Simulation summary

According to DFT (PBEsol), Sr2Ca2Mg2P2BiSb (#8) has a polycrystalline longitudinal sound velocity of 4.262 km/s, a shear sound speed (polycrystalline) of 2.485 km/s and a Debye temperature from elastic constants of 269.8 K.

According to PET-OMAD-S (machine-learned potential), Cu2P (#225) has a polycrystalline longitudinal sound velocity of 5.373 km/s, a shear sound speed (polycrystalline) of 2.698 km/s and a Debye temperature from elastic constants of 381.3 K.